Simulation summary

PdScB4 (Pbam, No. 55) / r²SCAN / reflectance at 450 nm 42 % / reflectance at 550 nm 41 % / reflectance at 633 nm 43 % / reflectance at 650 nm 43 %
amorphous O0.4545Hf0.1818Si0.1818N0.1818, selenium incorporated on the silicon site, mean over sites, Fermi level at the valence band's top, against trigonal Se and Si / r²SCAN (remark: the same calculation in HSE06 failed its lab check in oxides; a learned potential made the glass) / formation energy for q = +2 6.57 eV / formation energy for q = +1 6.89 eV / formation energy for q = 0 7.11 eV / formation energy for q = -1 8.68 eV
Pt12Fe3Mn (P4/mmm, No. 123) / r²SCAN / logarithmic volume derivative of the magnetic moment 0.48 / bulk modulus under hydrostatic loading 243 GPa
YMgNaI6 (P312, No. 149) / DD-r2SCANH / calculated VBM–CBM gap 4.92 eV
Ni2V3WP6O24 (P1, No. 1) / r2SCAN+U / energy separation between the spin-up and spin-down valence band maxima 0.06 eV / energy of the other spin channel's band edge above the conduction band minimum 0.11 eV
Er2HoNa3Te6 (C2/m, No. 12) / r2SCAN+rVV10 / m*_DOS (electrons) 1.3 m0 / 300 K effective density of conduction-band states NC 3.6e+19 per cm³ / E_CB2 − E_CB1 0.31 eV / mh* 0.50 m0 / mdh* 1.0 m0 / effective density of states for holes at T = 300 K 2.6e+19 per cm³
Ga3Rh3WV2Ti3 (Imm2, No. 44) / LDA (remark: doubtful: it includes the strain energy of another functional's geometry) / mixing energy relative to TiVRhGa and TiWRhGa in the F-43m structure 9.939 meV/atom
YbIn(110)/ZrSe3(001) / r2SCAN+rVV10 / minimum interfacial distance 3.02 Å / interface dipole potential step ΔV -1.04 eV
B6As (R-3m), Ge on As's site, in the growth that favours it most / r2SCAN with HSE06 band edges (remark: further charges may be stable) / defect formation energy ΔHD,q (q = +1, EF = EV) 1.35 eV / defect formation energy ΔHD,q (q = -1, EF = EV) 1.66 eV
Cu2CdSnTe2S2 (Fmm2), Sn vacancy, in the growth that favours it most / r2SCAN+rVV10 with HSE06 band edges / defect formation energy ΔHD,q (q = +2, EF = EV) 2.05 eV / defect formation energy ΔHD,q (q = +1, EF = EV) 2.17 eV / defect formation energy ΔHD,q (q = 0, EF = EV) 2.34 eV / defect formation energy ΔHD,q (q = -1, EF = EV) 3.08 eV / defect formation energy ΔHD,q (q = -3, EF = EV) 3.72 eV
BaRb6Cl8 (Fm-3m, No. 225) / r2SCAN+rVV10 / m*_DOS (electrons) 0.45 m0 / 300 K effective density of conduction-band states NC 7.6e+18 per cm³ / E_CB2 − E_CB1 0.68 eV / mh* 14 m0 / mdh* 21 m0 / effective density of states for holes at T = 300 K 2.4e+21 per cm³
ordered Rh2As0.5P0.5 (P4/mmm, No. 123) / r²SCAN / g(EF) 0.32 per eV per atom
Pd4TiSc3Sb4 (P-43m, No. 215), double counting: fixed, bands: pbesol, kelvin: 600 / PBEsol+DMFT at 600 K with a fixed double counting / spectral weight on magnetic ions normalised to the total at the poorer edge of the DMFT energy gap, assigned 0 if there is no gap or a broad band sets it 0.00 %
OsOCl2 (Immm, No. 71) / r2SCAN+rVV10 / max. atomic-sphere spin moment ms 0.39 Bohr magnetons
AlTa3C (Cmcm, No. 63) / r²SCAN / n(Ta 5d) per atom summed over filled states 4.0 / centre of gravity of the occupied Ta 5d states with respect to the Fermi energy -2.90 eV / n(Al 3p) per atom summed over filled states 2.4 / centre of gravity of the occupied Al 3p states with respect to the Fermi energy -3.20 eV / n(C 2p) per atom summed over filled states 3.3 / centre of gravity of the occupied C 2p states with respect to the Fermi energy -4.83 eV
Cs2KSbF6 (Fm-3m) / r²SCAN / D_calc 4.21 g/cm^3 / decomposition energy ΔEd (compound minus competing phases) 63 meV/atom / crystal binding energy relative to isolated atoms 3.80 eV atom⁻¹